Y$_{4}$FeBi (C2/c, #15) / DFT (r2SCAN) / Y spin moment magnitude (with SOC): 0.28 μB / Fe spin moment magnitude (with SOC): 2.54 μB
K$_{2}$PaBr$_{2}$Cl$_{4}$ (I4/mmm, #139) / r²SCAN+rVV10 / Pa spin moment magnitude (with SOC): 0.84 μB / net spin magnetic moment including spin–orbit interaction: 0.94 μB per formula unit
NiFe$_{2}$I$_{6}$Br$_{2}$ (P$\bar{3}$, #147) / r²SCAN+U+rVV10 / Ni spin moment magnitude (with SOC): 1.46 μB / Fe spin moment magnitude (with SOC): 3.72 μB / Br spin moment magnitude (with SOC): 0.17 μB / net spin magnetic moment including spin–orbit interaction: 7.95 μB per formula unit
Fe$_{4}$Pd$_{5}$Au (P4/mmm, #123) / DFT (r2SCAN) / Fe spin moment magnitude (with SOC): 3.30 μB / Pd spin moment magnitude (with SOC): 0.34 μB / net spin magnetic moment including spin–orbit interaction: 14.33 μB per formula unit
LiPbPuBr$_{6}$ (P$\bar{3}$1c, #163) / r²SCAN+rVV10 / Pu spin moment magnitude (with SOC): 4.63 μB / net spin magnetic moment including spin–orbit interaction: 4.86 μB per formula unit
Cu$_{2}$FeInTe$_{4}$ (I$\bar{4}$, #82) / r²SCAN+rVV10 / Fe spin moment magnitude (with SOC): 3.47 μB
CuTaO$_{3}$F (P$\bar{1}$, #2) / DFT (r2SCAN) / Cu spin moment magnitude (with SOC): 0.70 μB
NaAc$_{3}$Co$_{2}$O$_{9}$ (P321, #150) / r²SCAN+U / Co spin moment magnitude (with SOC): 1.03 μB
Ni$_{6}$RhPt$_{3}$ (P2$_{1}$/m, #11) / DFT (r2SCAN) / Ni spin moment magnitude (with SOC): 0.91 μB / Rh spin moment magnitude (with SOC): 1.00 μB / Pt spin moment magnitude (with SOC): 0.39 μB / net spin magnetic moment including spin–orbit interaction: 7.17 μB per formula unit
AcVAsO$_{6}$ (P312, #149) / r²SCAN+U / V spin moment magnitude (with SOC): 0.81 μB
Ac$_{3}$Cu$_{2}$RuO$_{9}$ (C2/m, #12) / r²SCAN+U / Cu spin moment magnitude (with SOC): 0.64 μB / Ru spin moment magnitude (with SOC): 1.56 μB
GaTi$_{2}$Te$_{4}$ (C2/m, #12) / r²SCAN+rVV10 / Ti spin moment magnitude (with SOC): 0.73 μB
PbIrF$_{7}$ (P$\bar{1}$, #2) / r²SCAN+rVV10 / Ir spin moment magnitude (with SOC): 0.77 μB
CmIrH$_{6}$ (R$\bar{3}$m, #166) / DFT (r2SCAN) / Cm spin moment magnitude (with SOC): 6.39 μB
Mg$_{3}$HfFe$_{8}$ (R3m, #160) / DFT (r2SCAN) / Mg spin moment magnitude (with SOC): 0.16 μB / Hf spin moment magnitude (with SOC): 0.62 μB / Fe spin moment magnitude (with SOC): 2.65 μB / net spin magnetic moment including spin–orbit interaction: 18.63 μB per formula unit
MnAu$_{8}$In$_{2}$ (C2/m, #12) / DFT (r2SCAN) / Mn spin moment magnitude (with SOC): 4.21 μB
CuTiTaS$_{4}$ (Imma, #74) / DFT (r2SCAN) / Ti spin moment magnitude (with SOC): 0.48 μB
KTlTaCl6 (P-31c) / r²SCAN+rVV10 / Ta spin moment magnitude (with SOC): 0.54 μB / net spin magnetic moment including spin–orbit interaction: 0.97 μB per formula unit
NaMnScTe3 (Cmcm) / r²SCAN+rVV10 / Mn spin moment magnitude (with SOC): 4.14 μB
Tl$_{2}$Zn$_{3}$TcF$_{12}$ (R$\bar{3}$m, #166) / DFT (r2SCAN) / Tc spin moment magnitude (with SOC): 1.73 μB / net spin magnetic moment including spin–orbit interaction: 3.00 μB per formula unit
Li$_{2}$PuSn$_{3}$Se$_{6}$ (C2/m, #12) / r²SCAN+rVV10 / Pu spin moment magnitude (with SOC): 4.24 μB
Tl$_{2}$MnSb$_{2}$Se$_{6}$ (C2/m, #12) / r²SCAN+rVV10 / Mn spin moment magnitude (with SOC): 3.87 μB / net spin magnetic moment including spin–orbit interaction: 3.12 μB per formula unit
Fe$_{3}$Pd$_{4}$Pt (Pmma, #51) / DFT (r2SCAN) / Fe spin moment magnitude (with SOC): 3.36 μB / Pd spin moment magnitude (with SOC): 0.36 μB / Pt spin moment magnitude (with SOC): 0.38 μB / net spin magnetic moment including spin–orbit interaction: 11.49 μB per formula unit
Ti2RhAu (I4/mmm) / DFT (r2SCAN) / Ti spin moment magnitude (with SOC): 0.60 μB
FePt$_{2}$ (Cmcm, #63) / DFT (r2SCAN) / Fe spin moment magnitude (with SOC): 3.38 μB / Pt spin moment magnitude (with SOC): 0.35 μB / net spin magnetic moment including spin–orbit interaction: 3.95 μB per formula unit
LiCuPaS$_{3}$ (P2$_{1}$/m, #11) / DFT (r2SCAN) / Pa spin moment magnitude (with SOC): 0.72 μB
Sr2PaO4 (Pbam) / DFT (r2SCAN) / Pa spin moment magnitude (with SOC): 0.59 μB
ZrVPt$_{6}$ (P4/mmm, #123) / DFT (r2SCAN) / V spin moment magnitude (with SOC): 1.70 μB / net spin magnetic moment including spin–orbit interaction: 1.57 μB per formula unit
CaFeIrP$_{2}$ (I$\bar{4}$m2, #119) / DFT (r2SCAN) / Fe spin moment magnitude (with SOC): 2.10 μB
KNpTaO6 (Imma) / DFT (r2SCAN) / Np spin moment magnitude (with SOC): 0.94 μB
Rb$_{3}$NiNp$_{2}$O$_{9}$ (P$\bar{3}$m1, #164) / r²SCAN+U / Ni spin moment magnitude (with SOC): 1.70 μB / Np spin moment magnitude (with SOC): 0.54 μB
RhPt$_{4}$Cu$_{7}$ (P$\bar{3}$m1, #164) / DFT (r2SCAN) / Rh spin moment magnitude (with SOC): 0.55 μB / net spin magnetic moment including spin–orbit interaction: 0.67 μB per formula unit